{"compound": "rhombohedral Ba2AmTaO6", "space_group": "R-3, #148", "method": "DFT (r2SCAN)", "energy of formation [eV per atom]": -3.26}
{"compound": "orthorhombic Ca8Mn5Ti3O23", "space_group": "Pmm2, #25", "method": "r²SCAN+U", "volume [Å³ per atom]": 11.3}
{"compound": "wurtzite-derived MgGeN2", "system": "electrons", "method": "r²SCAN with spin–orbit coupling", "Seebeck coefficient at 300 K (doping 1e+18 per cm³) [μV/K]": -322, "Seebeck coefficient at 300 K (doping 1e+19 per cm³) [μV/K]": -142, "Seebeck coefficient at 300 K (doping 1e+20 per cm³) [μV/K]": -38}
{"compound": "hexagonal SnNbSe2", "space_group": "P63/mmc, #194", "method": "DFT (r2SCAN)", "electrons per atom (filled shells, Se 4p)": 4.3, "band centre from the Fermi level (filled shells, Se 4p) [eV]": -3.54}